First-principles data

Within r2SCAN+rVV10, the PtSi(100)/SrNb₄O₆(001) interface is found to have an ideal work of separation of 1.62 J/m², a shortest film–substrate distance of 1.72 angstrom and a work function of PtSi minus that of SrNb₄O₆ of 3.61 eV.

potassium calcium plutonium bromide (KCaPuBr₆) (P3̄1c, No. 163) was studied in HSE06, where its computed band-gap energy equals 3.6 eV.

Within r2SCAN+rVV10, Ge3(BF4)F5 (P21/c) is found to have a ΔE_f of -2.5 eV atom⁻¹.

CaTaNO₂ (P4mm, No. 99) was studied in PBEsol (remark: doubtful: two programs disagree under PBEsol), where its computed lowest direct bandgap equals 1.452 eV. In the lab, CaTaNO2 (perovskite, Pnma) shows a band gap of 2.4 eV.

Within r2SCAN, the Ni-Rh-Pt compound Ni₃Rh₃Pt (R3̄, No. 148) is found to have a ΔE_f of 0.0 eV atom⁻¹.

the Sr-Ca-Mg compound SrCa₆Mg₂ (C2/m, No. 12) was studied in r2SCAN, where its stiffness matrix element C46 equals -1.5 GPa.

beryllium mercury selenide (BeHg₄Se₅) (I4̄, No. 82) ((001) in-plane biaxial strain of -2%) was studied in PET-OMAD-S (machine-learned potential), where its lowest zone-center optical phonon frequency (negative if imaginary) equals 24.66 cm^-1.

francium iron fluoride (FrFeF₆) (R3̄m, No. 166) was studied in r2SCAN+U, where its m* of holes parallel to the (001) plane equals 21 m_e and its hole effective mass along the c axis equals 33 m_e.